[r²SCAN] Ca3CuIrO6 (C2/c), at 300 K: median speed (heat carriers along the worst direction) = 2.0 km/s, median lifetime (heat carriers along the worst direction) = 5.5 ps
[r²SCAN] Heusler ScPd2Al (Fm-3m), no spin: bulk modulus = 143 GPa